Simulation summary

* SnTaS3 (space group Pnma): r2SCAN+rVV10 energy above the ground-state hull 62 meV per atom, cohesive energy 5.08 eV atom⁻¹, electronic density of states at the Fermi level N(EF) 0.38 per eV per atom, bare electronic specific heat coefficient γ 4.45 mJ/(mol K²), volumetric mass density 6.09 g/cm³, ΔEf with SOC -0.870 eV atom⁻¹
* GaAlP2 (space group P2/m): r2SCAN lowest zone-centre optic mode frequency (negative when imaginary) 80.52 cm-1, orientation-averaged linear thermal expansion coefficient αL(300 K) 4.934 10⁻⁶/K, Grüneisen coefficient at a temperature of 300 K 0.703, Cp (300 K) 84.96 J/(mol K), S_298.15 92.56 J/(mol K)